DFT results

formula	space group	case	method	result
La2Sn5/Ge(110)	-	-	DFT-r2SCAN	interfacial energy γ 0.17 J/m2
Sc2Ti2N3	C2/m	-	DFT-r2SCAN	DOS at the Fermi level 0.38 per eV per atom
CuZnHgBS4	I-4	-	vdW-DF-cx+U	computed band gap 1.20 eV
TaNbZn	Cmmm	-	DFT-r2SCAN	product of resistivity and electron mean free path along the least favourable axis 16.2 ×10⁻¹⁶ Ω m²
TiCu4ZnAl2	I41/amd	-	DFT-r2SCAN	unscreened Drude plasma energy 3.43 eV; minimum Drude plasma frequency over polarization directions 2.69 eV; ħω of the lowest plasmon 15.31 eV; solar absorptivity of the opaque material 41 %; luminous transmittance of a 10 nm thick film 20 %; width of the hyperbolic region 0.00 eV
hexagonal La2O3	P-3m1	Hf on La's site next to Sr on La's site	PBE0	donor level (+/0) above Ev 1.15 eV; acceptor level (0/-) above Ev 5.19 eV; double acceptor level (-/2-) above Ev 5.39 eV
Ba3Sr4O7	Immm	electrons	r²SCAN+SOC	900 K Seebeck coefficient when doped to 1e+18 carriers per cubic centimeter -652 μV/K; 900 K Seebeck coefficient when doped to 1e+19 carriers per cubic centimeter -454 μV/K; 900 K Seebeck coefficient when doped to 1e+20 carriers per cubic centimeter -260 μV/K; 900 K Seebeck coefficient when doped to 1e+21 carriers per cubic centimeter -98 μV/K
Bi2CrSe4	C2/m	-	DFT-HSE06	computed direct gap Eg^dir 0.49 eV